First-principles data

SnCoY (space group C2/m, #12) was studied in r²SCAN, where its Y 4d partial density of states at the Fermi level per eV per Y atom equals 0.40, its Co 3d partial density of states at the Fermi level per eV per Co atom equals 0.79, its Sn 5s partial density of states at the Fermi level per eV per Sn atom equals 0.017 and its Sn 5p partial density of states at the Fermi level per eV per Sn atom equals 0.25.